Computed values

[r2SCAN+rVV10] SrCaMgSbAs (Cmc21): vibrational free energy (50 K) = 27 meV/atom, vibrational free energy (100 K) = 22 meV/atom, vibrational free energy (200 K) = 1 meV/atom, vibrational free energy (298 K) = -32 meV/atom, vibrational free energy (600 K) = -176 meV/atom, vibrational free energy (1000 K) = -426 meV/atom
[r2SCAN+rVV10] VSbSe3 (Pnma, no. 62): vibrational free energy (50 K) = 28 meV/atom, vibrational free energy (100 K) = 23 meV/atom, vibrational free energy (200 K) = 1 meV/atom, vibrational free energy (298 K) = -32 meV/atom, vibrational free energy (600 K) = -175 meV/atom, vibrational free energy (1000 K) = -425 meV/atom
[r2SCAN meta-GGA] Cs2CuF4 (Cmce): vibrational free energy (50 K) = 34 meV/atom, vibrational free energy (100 K) = 29 meV/atom, vibrational free energy (200 K) = 8 meV/atom, vibrational free energy (298 K) = -24 meV/atom, vibrational free energy (600 K) = -162 meV/atom, vibrational free energy (1000 K) = -404 meV/atom
[r2SCAN meta-GGA] Zn2GaO2N (Cmc21): vibrational free energy (50 K) = 65 meV/atom, vibrational free energy (100 K) = 63 meV/atom, vibrational free energy (200 K) = 54 meV/atom, vibrational free energy (298 K) = 37 meV/atom, vibrational free energy (600 K) = -52 meV/atom, vibrational free energy (1000 K) = -224 meV/atom
[r2SCAN+U] AgNiAuF6 (P-31c, no. 163): vibrational free energy (50 K) = 41 meV/atom, vibrational free energy (100 K) = 38 meV/atom, vibrational free energy (200 K) = 21 meV/atom, vibrational free energy (298 K) = -5 meV/atom, vibrational free energy (600 K) = -125 meV/atom, vibrational free energy (1000 K) = -343 meV/atom
[r2SCAN+rVV10] SrIn2Se2S2 (Cccm, no. 66): vibrational free energy (50 K) = 28 meV/atom, vibrational free energy (100 K) = 22 meV/atom, vibrational free energy (200 K) = 0.0 meV/atom, vibrational free energy (298 K) = -34 meV/atom, vibrational free energy (600 K) = -180 meV/atom, vibrational free energy (1000 K) = -434 meV/atom
[r2SCAN meta-GGA] Ca2RhSbO6 (P21/c, no. 14): vibrational free energy (50 K) = 65 meV/atom, vibrational free energy (100 K) = 64 meV/atom, vibrational free energy (200 K) = 56 meV/atom, vibrational free energy (298 K) = 41 meV/atom, vibrational free energy (600 K) = -43 meV/atom, vibrational free energy (1000 K) = -210 meV/atom
[r2SCAN meta-GGA] skutterudite CoAs3 (Im-3, no. 204): vibrational free energy (50 K) = 40 meV/atom, vibrational free energy (100 K) = 38 meV/atom, vibrational free energy (200 K) = 25 meV/atom, vibrational free energy (298 K) = 2 meV/atom, vibrational free energy (600 K) = -110 meV/atom, vibrational free energy (1000 K) = -318 meV/atom
[r2SCAN+rVV10] Al2GeTe (I-42d, no. 122): vibrational free energy (50 K) = 37 meV/atom, vibrational free energy (100 K) = 34 meV/atom, vibrational free energy (200 K) = 16 meV/atom, vibrational free energy (298 K) = -12 meV/atom, vibrational free energy (600 K) = -139 meV/atom, vibrational free energy (1000 K) = -365 meV/atom
[r2SCAN+rVV10] Ba2SrAl2As4 (C2/m, no. 12): vibrational free energy (50 K) = 28 meV/atom, vibrational free energy (100 K) = 23 meV/atom, vibrational free energy (200 K) = 1 meV/atom, vibrational free energy (298 K) = -33 meV/atom, vibrational free energy (600 K) = -177 meV/atom, vibrational free energy (1000 K) = -429 meV/atom
[r2SCAN meta-GGA] melilite-type Sr2ZnGe2OS6: vibrational free energy (50 K) = 41 meV/atom, vibrational free energy (100 K) = 38 meV/atom, vibrational free energy (200 K) = 22 meV/atom, vibrational free energy (298 K) = -4 meV/atom, vibrational free energy (600 K) = -124 meV/atom, vibrational free energy (1000 K) = -342 meV/atom
[r2SCAN meta-GGA] rutile ZnF2: vibrational free energy (50 K) = 47 meV/atom, vibrational free energy (100 K) = 45 meV/atom, vibrational free energy (200 K) = 33 meV/atom, vibrational free energy (298 K) = 12 meV/atom, vibrational free energy (600 K) = -94 meV/atom, vibrational free energy (1000 K) = -291 meV/atom
[r2SCAN meta-GGA] double perovskite Sr2InReO6: vibrational free energy (50 K) = 54 meV/atom, vibrational free energy (100 K) = 52 meV/atom, vibrational free energy (200 K) = 40 meV/atom, vibrational free energy (298 K) = 20 meV/atom, vibrational free energy (600 K) = -82 meV/atom, vibrational free energy (1000 K) = -273 meV/atom
[r2SCAN meta-GGA] Sr3Pd2O6 (C2/c): vibrational free energy (50 K) = 56 meV/atom, vibrational free energy (100 K) = 54 meV/atom, vibrational free energy (200 K) = 43 meV/atom, vibrational free energy (298 K) = 23 meV/atom, vibrational free energy (600 K) = -75 meV/atom, vibrational free energy (1000 K) = -261 meV/atom
[r2SCAN meta-GGA] Ba4B2ON4 (Cmce, no. 64): vibrational free energy (50 K) = 66 meV/atom, vibrational free energy (100 K) = 62 meV/atom, vibrational free energy (200 K) = 45 meV/atom, vibrational free energy (298 K) = 20 meV/atom, vibrational free energy (600 K) = -95 meV/atom, vibrational free energy (1000 K) = -302 meV/atom
[r2SCAN+rVV10] BiIn3S6 (P21/m, no. 11): vibrational free energy (50 K) = 32 meV/atom, vibrational free energy (100 K) = 28 meV/atom, vibrational free energy (200 K) = 7 meV/atom, vibrational free energy (298 K) = -24 meV/atom, vibrational free energy (600 K) = -161 meV/atom, vibrational free energy (1000 K) = -402 meV/atom